Computed values

CuNpO₄ (P2₁/c) by r2SCAN meta-GGA -> largest atomic moment 0.99 μB, magnetisation 0.00 T, lead of parallel spins over the best other order -2 meV per magnetic atom
Ti2MnCo5B2 (P4/mbm) by GGA-PBE -> formation energy -0.48 eV per atom
LuSCl (Pmmn), temperature: 300 by r2SCAN+D4 -> lattice thermal conductivity in its best direction at 300 K by the Boltzmann equation in r2SCAN 11.29 W/(m K), mean lattice thermal conductivity with one isotope of each element at 300 K by the Boltzmann equation in r2SCAN 6.83 W/(m K), share of the heat-carrying phonons' scattering that is by four-phonon collisions at 300 K by the Boltzmann equation in r2SCAN 16 %, free path beyond which half of the heat is carried at 300 K by the Boltzmann equation in r2SCAN 47.8 nm
Cd(VO)₂(PO₄)₂ (Fdd2) by r2SCAN+U -> density 4.41 g/cm³, energy above competing phases -12 meV/atom
CuS₂ (Pa3̄) by PET-OMAD-S (machine-learned potential) -> formation energy -0.20 eV per atom
InThTe (P4/nmm) by GGA-PBEsol -> volume 28.4 Å³ per atom
HfNb4BC4 (R-3m) by r2SCAN meta-GGA -> volume 11.7 Å³ per atom
Fe₄B (P2₁/c) by r2SCAN meta-GGA -> largest atomic moment 2.89 μB, magnetisation 2.24 T, size of the spin polarisation at Fermi level 46 %, lead of parallel spins over the best other order 79 meV per magnetic atom; vs lab value: Fe4B (amorphous): saturation magnetisation = 1.61 T (298 K)
MoZn₉ (R3̄m) by PBEsol, quasi-harmonic to first order -> mean linear thermal expansion at 300 K by PBEsol 17.7 10⁻⁶/K, mean linear thermal expansion from 300 to 1000 K by PBEsol 18.2 10⁻⁶/K, mean Grüneisen parameter at 300 K by PBEsol 2.06, thermal pressure coefficient at 300 K by PBEsol 5.85 MPa/K
HgICl (Pmc2₁) by r2SCAN+rVV10 -> formation energy -0.55 eV per atom
Ga₂₄In₁₂N₃₆ (25 nm thick) with Na-O defects by VASP (HSE06 on PBE+U geometries) -> level above the valence edge 0.8729 eV, barrier to electron capture 0.236 eV, log10 of the SRH lifetime -6.83 s
BaCoN (Pnma) by r2SCAN meta-GGA -> formation energy -0.55 eV per atom
ordered BaTe₀.₂₅Se₀.₇₅ (Pm3̄m) by GGA-PBE -> electron effective mass 0.34 electron masses
SrCd₂Ge₂ (I4/mmm) by optB88-vdW (remark: doubtful: it includes the strain energy of another functional's geometry) -> formation energy -0.30 eV per atom
LiBiSn₂Te₄ (C2/m) by r2SCAN+rVV10 -> formation energy -0.44 eV per atom
AgPbI3 (R-3) by r2SCAN+rVV10 -> density 6.22 g/cm³, energy above competing phases 32 meV/atom, cohesive energy 2.64 eV/atom
SrRu2As2 (I4/mmm) by GGA-PBEsol -> phonon-limited resistivity at 300 K along the best direction 26.35 μΩ cm, ratio of the highest to the lowest resistivity by direction 1.80, phonon-limited resistivity at 77 K by Ziman's formula 7.22 μΩ cm, rise of the phonon-limited resistivity with temperature at 300 K 0.35 % per K, Drude lifetime of the electrons at 300 K 10.8 fs, plasma energy in PBEsol 3.47 eV
RbTl₃Te₄ (C2/m) by GGA-PBEsol -> density 7.61 g/cm³, states at Fermi level 0.32 per eV per atom
BaTaS₃ (P6₃/mmc) by r2SCAN+rVV10 -> density 5.94 g/cm³, cohesive energy 5.74 eV/atom, states at Fermi level 0.22 per eV per atom; vs lab value: density = 5.8 g/cm³ (hexagonal, BaVS3 type)
LiCaRu₄As₄ (P4mm) by r2SCAN meta-GGA -> theoretical band gap 0.00 eV
GeNb₃Te₃ (P6₃/m) by r2SCAN+rVV10 -> density 7.12 g/cm³, energy above competing phases 56 meV/atom, cohesive energy 5.06 eV/atom, states at Fermi level 0.46 per eV per atom
CaThSi2 (Pmmn), (001) surface by r2SCAN+rVV10 -> work function 2.12 eV
ordered Ge₀.₅Si₀.₅C (P4̄m2), biaxially strained by -1% in the (100) plane by GGA-PBE -> energy relative to the unstrained cell 3.569 meV/atom, mean in-plane stress, positive in tension -4.990 GPa
AcOF (R3̄m) by an optimally tuned hybrid with spin-orbit coupling -> theoretical band gap 6.32 eV
K2CuPd2O4 (Cm) by r2SCAN meta-GGA -> formation energy -0.94 eV per atom
TbNiAl (P6̄2m) by r2SCAN meta-GGA (remark: 4f moments left out) -> magnetic moment 0.00 μB per atom
AlI₃, 2D sheet, +2% in-plane biaxial strain by r2SCAN+D3(BJ) -> theoretical band gap 2.97 eV
ordered Cs₀.₅Li₀.₅F (Fd3̄m) by GGA-PBE -> density 3.94 g/cm³, energy above competing phases 101 meV/atom, cohesive energy 3.86 eV/atom
ZnBeSe2 (P-4m2) by r2SCANh -> volume 19.9 Å³ per atom
V₂MoO₈ (P1) by DD-r2SCANH with spin-orbit coupling -> excess of the least direct gap over the band gap by DD-r2SCANH 0.10 eV
CaMg₂Sb₂ (P3̄m1), (0001)-plane biaxial strain: -1.5%, cell clamped out of plane by mBJ -> electron effective mass 0.35 electron masses
chalcopyrite ZnSnSb₂ by HSE06 hybrid DFT -> theoretical band gap 0.47 eV; vs lab value: band gap = 0.4 eV (chalcopyrite, 298 K)